Computed values

fluorite ZrO2 by HSEsol → theoretical E_gap 5.0 eV [observed: band gap = 5.8 eV (cubic fluorite, indirect)]
Nb3VC2N2 (space group P4/mmm, #123) by HSE06 hybrid DFT → softest optical mode frequency at q = 0 (negative if unstable) -130.4 cm⁻¹
C6H5N3O4 (space group P-1, #2) by r2SCAN+rVV10 shifted to the HSE06 gap → 589 nm refractive index along an indicatrix axis inclined at 20° to a 1.52, refractive index (589 nm, 12° from c) 2.14, refractive index at 589 nm in a direction 16° from the b axis 2.40
CdCu2GeTe2S2 (space group C2, #5), hole transport by r2SCAN+SOC (remark: The undoped crystal's own electrons and holes change the coefficient by 10 μV/K or more up to 10¹⁸ per cm³ at 600 K and up to 10¹⁹ at 900 K, and the second set's often at heavier doping and lower temperature too. Those values, of which some even have their sign reversed, hang on the gap, and on giving electrons and holes the same relaxation time. r2SCAN usually makes a gap too narrow. HSE06 gives these bands a gap of 0.97 eV) → largest ratio of power factor to scattering time at 300 K 13 ×10¹⁰ W/(m K² s), largest ratio of power factor to scattering time at 600 K 39 ×10¹⁰ W/(m K² s), largest ratio of power factor to scattering time at 900 K 61 ×10¹⁰ W/(m K² s)
CsRb2TiF7 (space group P4/mbm) by r2SCAN meta-GGA → magnitude of e²qQ/h at the Rb site 3.04 MHz, highest ν_NQR(Rb) 1.52 MHz, EFG Vzz (Ti) 0.99 ×10²¹ V/m², titanium electric field gradient (EFG) asymmetry parameter 0.14, magnitude of e²qQ/h at the Ti site 5.91 MHz, highest ν_NQR(Ti) 1.27 MHz
Al2O3 (space group Pna21, #33), O vacancy, 4a (0.02, 0.17, 0.14) by HSE06 hybrid DFT → (2+/+) thermodynamic transition level above the valence band edge 3.08 eV, (2+/+) thermodynamic transition level below the conduction band edge 3.92 eV, (+/0) thermodynamic transition level above the valence band edge 3.27 eV, (+/0) thermodynamic transition level below the conduction band edge 3.73 eV, (0/-) thermodynamic transition level above the valence band edge 6.55 eV, (0/-) thermodynamic transition level below the conduction band edge 0.45 eV
ScPo (space group P63/mmc, #194) by r2SCAN meta-GGA → shear modulus 27 GPa, Young's modulus 70 GPa
NaLiMg2I6 (space group Cm) by DFT-LDA (remark: doubtful: it includes the strain energy of another functional's geometry) → heat of formation -1.4 eV/atom
Tm2Au2Sn (space group P42/mnm) by r2SCAN meta-GGA → interband part of Im ε(ω) at a photon energy of 0.5 eV 68, interband part of Im ε(ω) at a photon energy of 0.75 eV 53, interband part of Im ε(ω) at a photon energy of 1 eV 50, interband part of Im ε(ω) at a photon energy of 1.25 eV 34, interband part of Im ε(ω) at a photon energy of 1.5 eV 28, interband part of Im ε(ω) at a photon energy of 2 eV 23
Zn2SeS (space group R3m), S on Se's site, in the growth that favours it most by r2SCAN with HSE06 band edges → formation energy (EF = Eg/2) 0.02 eV
Bi2AsS2 (space group C2/m, #12), (20-1) facet, Bi termination above S by r2SCAN+rVV10 → surface formation energy 0.3 J/m2
Sc5BiTe4 (space group C2/m), S substituting for Te (site 1 of 2), 1 in 12 by r2SCAN meta-GGA → lattice parameter a 7.204 Å, unit-cell edge length b 20.79 Å, unit-cell parameter c 4.152 Å, avg. dopant–NN distance (6 neighbors) 2.492 Å, atomic volume change ΔΩ/Ω0 -1.730 %
AlPd6Mn (space group P4/mmm, #123) by r2SCAN meta-GGA → heat of formation -0.5 eV/atom
BaGa3In (space group I4mm), on the lattice of BaGa3Al by HISS → theoretical E_gap 0.0 eV
CaN2Cl2 (space group C2/m, #12), (001) biaxial strain, ε = +1.6% by GW (G0W0 from PBEsol) → theoretical smallest direct gap 9.479 eV
YInO3 (space group R-3c) by r2SCAN meta-GGA → in-plane electron effective mass m*ab 0.52 m_0, conduction-band effective mass along c 0.35 m_0